Computed values

According to r2SCAN, skutterudite As₁₂LaOs₄ has a unit cell volume (Z = 2) of 631.3 Å³.

According to SOGGA11, BiCu₆PS₈ [F-43m] has a unit cell volume of 1211 Å³ and a number of formula units Z of 4.

According to r2SCAN, CaMgSi [F-43m] has a unit cell volume (12 atoms) of 305.6 Å³.

According to MACE-MPA-0+D3(BJ) (machine-learned potential), lanthana [Pnma] has a unit cell volume of 311.1 Å³ and a number of formula units Z of 4.